Calculated properties

## ThAu2In [Fm-3m]
PET-OMat-S (machine-learned potential) results
unit-cell volume: 370.3 Å³
number of atoms in the cell: 16

## Hf4CN3 [I4/mmm]
r²SCAN+rVV10+SOC results
unit cell volume: 187.5 Å³
number of formula units Z: 2
volume per atom: 11.72 Å³

## SnTi2O6 [C2]
rigid-ion Morse (force field) results
remark: doubtful: this method may have relaxed the cell to another structure than the given one
unit cell volume (Z = 2): 372.7 Å³

## Hf7Si [I4/mmm]
LDA results
unit-cell volume (16 atoms): 314.5 Å³

## InGa3As2P2 [Amm2]
PET-MAD-S 1.6 (machine-learned potential) results
unit-cell volume: 366.2 Å³
number of formula units Z: 2
volume per atom: 22.89 Å³

## Zr3Hf3GeSi2 [P-62m]
PET-OMat-S (machine-learned potential) results
unit cell volume: 176.2 Å³
number of formula units Z: 1

## Cr9CoB6 [I4/m]
r²SCAN results
volume of the conventional unit cell: 292.5 Å³
number of formula units Z: 2

## AlGaS2Se [Cc]
r²SCAN-L results
volume of the unit cell: 490.2 Å³
number of atoms in the cell: 20

## CoCu2Al [R3m]
GGA-PBEsol results
conventional cell volume (hexagonal axes, 12 atoms): 141.7 Å³

## copper cadmium tin selenide [Fmm2]
PET-OMat-S (machine-learned potential) results
conventional cell volume (Z = 4): 810.6 Å³

## Mo3Al5 [Fmm2]
GGA-PBEsol results
remark: doubtful: it relaxed to a cell whose proportions differ from the given one's by over 8%
cell volume (Z = 4): 487.1 Å³

## FrCsPb2F6 [Fm-3m]
r²SCAN results
unit cell volume: 909.2 Å³
number of formula units Z: 4

## Cs2TeCl4IBr [I4mm]
PBEsol+D3 results
cell volume V (18 atoms): 598.7 Å³
volume per atom: 33.26 Å³

## Nb5Sn [P2/m]
r²SCAN results
volume of the conventional unit cell: 111.1 Å³
number of formula units Z: 1

## Y3PtZn2 [P4/mmm]
BEEF-vdW results
conventional cell volume: 135.1 Å³
number of formula units Z: 1

## Na8MnP4 [Fd-3m]
GGA-PBE results
unit-cell volume (Z = 8): 2385 Å³
volume per atom: 22.93 Å³

## Mg3HgF8 [P2/m]
GGA-PBEsol results
unit cell volume (12 atoms): 146.7 Å³

## SiZr3O8 [Pmm2]
SevenNet-0 (machine-learned potential) results
unit-cell volume (12 atoms): 137.8 Å³
volume per atom: 11.48 Å³

## A15 V3Al
r²SCAN results
conventional cell volume (Z = 2): 113.5 Å³
volume per atom: 14.19 Å³

## RaMgSbH [P3m1]
GGA-PBEsol results
volume of the unit cell: 104.3 Å³
number of atoms in the cell: 4

## Ta49As6Se17 [P1]
r²SCAN+rVV10 results
cell volume: 1329 Å³
number of atoms in the cell: 72

## Sc5BiTe4 [Immm]
HSE results
unit cell volume (20 atoms): 508.2 Å³
volume per atom: 25.41 Å³

## alpha-tin
r²SCAN results
unit cell volume: 282.9 Å³
number of atoms in the cell: 8

## K2Ta2SeS3 [P3m1]
SCAN+rVV10 results
cell volume: 161.4 Å³
number of formula units Z: 1